Calculated properties

When V4Al5 (space group C2/m) is calculated with r²SCAN, the largest spin moment within a sphere is 1.61 μB.

When orthorhombic silver thioarsenate (Ag3AsS4) (space group Pmn21) is calculated with r2SCAN+rVV10, the formation energy is -0.14 eV per atom.

When tetragonal CuInHfS4 (space group P4122) is calculated with HSE, the computed least direct gap is 1.51 eV.

We ran r2SCAN+rVV10 on Bi2WO7 (space group P-1) and found that its density is 8.48 g/cm³, its energy above competing phases is 76 meV/atom and its cohesive energy is 4.99 eV/atom.

We ran r²SCAN on a neutral O vacancy (V_O) in Ruddlesden-Popper Ba2ZrO4 (4e site (0, 0, 0.16), under O-rich conditions) and found that its unrelaxed formation energy is 6.76 eV and its change of net moment is 0.0 μB.

We ran r²SCAN on trigonal MgInAlF6 (space group P312) (temperature: 300 K) and found that its median speed (heat carriers along the worst direction) is 1.1 km/s and its median lifetime (heat carriers along the worst direction) is 1.4 ps.

When a Sr vacancy (V_Sr) in orthorhombic Sr2Sn (space group Pnma) (growth environment most conducive to this defect, lattice site 4c (0.02, 0.25, 0.18)) is calculated with r2SCAN with HSE06 band edges, the formation energy with Fermi level at valence band top (charge +2) is 2.45 eV, the formation energy with Fermi level at valence band top (charge 0) is 1.92 eV, the formation energy with Fermi level at valence band top (charge -1) is 1.93 eV and the formation energy with Fermi level at valence band top (charge -2) is 1.98 eV.

We ran r2SCAN+U on CsK2PuCl6 (space group R3) and found that its energy above hull is 41 meV/atom and its density is 3.01 g/cm³.

We ran r²SCAN on monoclinic Pd7Cu2 (space group C2/m) and found that its states at the Fermi level per eV per atom of its element (Pd 4d) is 1.24 and its states at the Fermi level per eV per atom of its element (Cu 3d) is 0.37.

When Y4SiTe2Se (space group P2/m) is calculated with r2SCAN+rVV10, the permittivity at 633 nm (ε1) is 4.9 and the permittivity at 633 nm (ε2) is 7.9.

When orthorhombic Ca2AgGa (space group Amm2) is calculated with r²SCAN (remark: metallic, and in good metals electrons carry most of the heat), the bulk over shear modulus is 2.66, the longitudinal sound speed is 3.73 km/s, the transverse sound speed is 1.87 km/s, the mean sound speed is 2.09 km/s, the Debye temperature is 209 K and the minimum lattice thermal conductivity is 0.47 W/(m K).

When tetragonal La4Y3Mg (space group P4/mmm) is calculated with r²SCAN, the site moments (Mg) is -0.07 μB.

We ran GGA-PBEsol on fergusonite gadolinium tantalate (space group C2/c) and found that its static dielectric constant is 20.4.

When a (11-20)-oriented surface of hexagonal Sc4InBiN2 (space group P-6m2) (film thickness 6.6 Å) is calculated with r²SCAN, the work function is 3.38 eV.

We ran r²SCAN on the (100) surface of La5AgZn4 (space group P4/mmm) (ending in AgZn4 over 5 La) and found that its work function is 4.01 eV.

When FePtPaO6 (space group P-31c) is calculated with r2SCAN+U, the nearest neighbours (Pt–O) is 2.03 Å, the nearest neighbours (Fe–O) is 2.05 Å and the nearest neighbours (Pa–O) is 2.18 Å.

When Tm on the Mo site (Tm_Mo) in 3R-molybdenum ditelluride (growth conditions giving the lowest defect formation energy) is calculated with r2SCAN+rVV10 with HSE06 band edges (remark: further charges may be stable), the formation energy with Fermi level at valence band top (charge 0) is 2.62 eV and the formation energy with Fermi level at valence band top (charge -1) is 2.85 eV.

When triclinic Fe3Cr2Ti(PO4)6 (space group P1) is calculated with r2SCAN+U, the elastic constant (C44) is 53.1 GPa, the elastic constant (C55) is 51.4 GPa, the elastic constant (C66) is 57.9 GPa, the elastic constant (C14) is 7.4 GPa, the elastic constant (C15) is -3.8 GPa and the elastic constant (C16) is 1.8 GPa.

We ran r2SCAN with HSE06 band edges on N on the O site (N_O) in monoclinic CaMg(AsO4)F (space group C2/c) (8f site at (0.11, 0.22, 0.62), most favorable growth conditions for the defect) and found that its formation energy with Fermi level at valence band top (charge +1) is 1.94 eV, its formation energy with Fermi level at valence band top (charge 0) is 3.59 eV and its formation energy with Fermi level at valence band top (charge -1) is 6.50 eV.

We ran GGA-PBEsol on Ta on the Nb site (Ta_Nb) in trigonal HfNb2C3 (space group P-3m1) (1 out of 8) and found that its density of states within about 0.4 eV of the Fermi level is 0.305 states/eV per atom.

When tetragonal YCuF4 (space group P4/nbm) is calculated with r²SCAN, the volume is 13.1 Å³ per atom.

We ran r²SCAN on orthorhombic TiCuGe (space group Pnma) and found that its percent change of axes for 1 percent of volume (a) is 0.40, its percent change of axes for 1 percent of volume (b) is 0.26 and its percent change of axes for 1 percent of volume (c) is 0.34.

When Zr3Se2 (space group I4/mmm) is calculated with r2SCAN+rVV10, the colour CIELAB (L*) is 69, the colour CIELAB (a*) is 1, the colour CIELAB (b*) is 8 and the colour CIELAB (C*) is 8.

When a (10-11)-oriented surface of rhombohedral Fe6Si (space group R-3m) (top layer a half-occupied layer of Fe, then Fe and Si and, on the other side, top layer a half-occupied layer of Fe, then Fe, Fe, Fe, Fe and Si) is calculated with r²SCAN, the mean surface energy is 2.58 J/m² and the mean tensile surface stress averaged over directions is 1.6 N/m.

When a neutral O vacancy (V_O) in orthorhombic distrontium cuprate (Sr2CuO3) (space group Immm) (2d position, fractional coordinates 0.5, 0, 0.5, O-rich chemical potential) is calculated with r²SCAN, the formation energy is 2.79 eV.

We ran r2SCAN+U on rhombohedral Sc3GaO6 (space group R-3) and found that its formation energy is -3.49 eV per atom.

We ran r2SCAN + SOC on electron transport in trigonal K3HoV2O8 (space group P-3m1) and found that its Seebeck coefficient at 600 K (doping 1e+18 per cm³) is -716 μV/K, its Seebeck coefficient at 600 K (doping 1e+19 per cm³) is -518 μV/K, its Seebeck coefficient at 600 K (doping 1e+20 per cm³) is -323 μV/K and its Seebeck coefficient at 600 K (doping 1e+21 per cm³) is -147 μV/K.

We ran r2SCAN+rVV10 on 1L InSe/TaSe2 and found that its unrelaxed work of separation is 0.245 J/m², its spacing is 3.414 Å, its work function of the contact is 5.618 eV and its change of vacuum level on adding the sheet is -0.153 eV.

We ran r²SCAN on tetragonal BaRu4Ge4 (space group I4/m) and found that its states at the Fermi level per eV per atom of its element (Ba 5d) is 0.12, its states at the Fermi level per eV per atom of its element (Ru 4d) is 0.40, its states at the Fermi level per eV per atom of its element (Ge 4s) is 0.024 and its states at the Fermi level per eV per atom of its element (Ge 4p) is 0.20.

We ran r2SCAN+rVV10 on orthorhombic LiTlUSe3 (space group Cmcm) and found that its mean Bader charge (Li) is 0.87 e, its mean Bader charge (Tl) is 0.61 e, its mean Bader charge (U) is 1.97 e and its mean Bader charge (Se) is -1.15 e.

We ran r²SCAN on La6N4Te (space group Cmcm) and found that its electrons per atom (filled shells, Te 5s) is 1.6, its band centre from the Fermi level (filled shells, Te 5s) is -12.21 eV, its electrons per atom (filled shells, Te 5p) is 4.3 and its band centre from the Fermi level (filled shells, Te 5p) is -4.07 eV.

We ran r²SCAN on tetragonal Ba2Ag4Zn3Sn (space group P-4m2) and found that its computed band gap with spin-orbit coupling is 0.00 eV.